First-principles data

## polarite (PdBi)
SCAN results
DOS near EF (about ±0.4 eV): 0.452 states/eV per atom